First-principles data

r²SCAN with spin–orbit coupling predicts that InNi$_{2}$SbZr$_{2}$ in No. 122 (remark: The undoped crystal's own electrons and holes change the coefficient by 10 μV/K or more up to 10¹⁹ per cm³ at 600 K and up to 10²⁰ at 900 K, and the second set's often at heavier doping and lower temperature too. Those values, of which some even have their sign reversed, hang on the gap, and on giving electrons and holes the same relaxation time. HSE06 gives these bands a gap of 0.58 eV) has an intrinsic electron or hole concentration at 300 K of 1.2e+15 cm⁻³, an intrinsic electron or hole concentration at 600 K of 1.2e+18 cm⁻³ and an intrinsic electron or hole concentration at 900 K of 1.5e+19 cm⁻³.
HSE06 with spin–orbit coupling gives NbPt$_{2}$Sn$_{2}$Y in No. 31 an intrinsic electron or hole concentration at 600 K of 1.7e+16 cm⁻³ and an intrinsic electron or hole concentration at 900 K of 6.9e+17 cm⁻³.